spinel Lu<sub>2</sub>MnSe<sub>4</sub>; r²SCAN+rVV10; constant-volume heat capacity at 50 K: 67.2 J/(mol K); constant-volume heat capacity at 100 K: 127.4 J/(mol K); constant-volume heat capacity at 200 K: 160.3 J/(mol K); constant-volume heat capacity at 298 K: 168.0 J/(mol K); constant-volume heat capacity at 600 K: 172.9 J/(mol K); constant-volume heat capacity at 1000 K: 174.3 J/(mol K)
V<sub>4</sub>Cr in R-3m; PBEsol+DMFT; Sommerfeld coefficient γ: 21.530 mJ/(mol K²)
non-crystalline Hf<sub>0.56</sub>Ti<sub>0.44</sub>O<sub>x</sub>; r²SCAN+rVV10 (remark: a learned potential made the glass); vibrational entropy S<sub>vib</sub> at 300 K: 2.27 k_B per atom; zero-point energy (ZPE): 71.1 meV per atom
Sc<sub>5</sub>Zr<sub>4</sub>N<sub>10</sub> in C2/m; r²SCAN, harmonic; edge wavenumber ratio ν<sub>high</sub>/ν<sub>low</sub> for the first gap in the r2SCAN lattice vibration spectrum (1 in the absence of a gap): 1; E<sub>ZPE</sub> (r2SCAN): 68.6 meV per atom; r²SCAN-calculated S<sub>vib</sub> at 298 K: 315 J/(mol K)
SrCu<sub>2</sub>In<sub>2</sub> in C2/m; r²SCAN; distance to the convex hull: 83 meV per atom; cohesive energy: 3.17 eV per atom; density of states at the Fermi level: 0.54 per eV per atom; band-structure Sommerfeld coefficient γ<sub>band</sub>: 6.35 mJ/(mol K²); mass density: 6.53 g/cm³
non-crystalline Al<sub>0.79</sub>Si<sub>0.16</sub>Ti<sub>0.05</sub>O<sub>1.6</sub>; r²SCAN+rVV10 (remark: a learned potential made the glass); vibrational entropy S<sub>vib</sub> at 300 K: 1.60 k_B per atom; zero-point energy (ZPE): 92.8 meV per atom
Na2LiGaAs2 in Cmce; r²SCAN; entropy of lattice vibrations at 50 K: 18.6 J/(mol K); entropy of lattice vibrations at 100 K: 65.4 J/(mol K); entropy of lattice vibrations at 200 K: 143.4 J/(mol K); entropy of lattice vibrations at 298 K: 196.8 J/(mol K); entropy of lattice vibrations at 600 K: 297.6 J/(mol K); entropy of lattice vibrations at 1000 K: 373.2 J/(mol K)
Pd<sub>6</sub>Pt<sub>2</sub>Sn in C2/m; r²SCAN; distance to the convex hull: 17 meV per atom; cohesive energy: 4.59 eV per atom; density of states at the Fermi level: 0.99 per eV per atom; band-structure Sommerfeld coefficient γ<sub>band</sub>: 21.06 mJ/(mol K²); mass density: 13.71 g/cm³; SOC-corrected formation energy: -0.226 eV per atom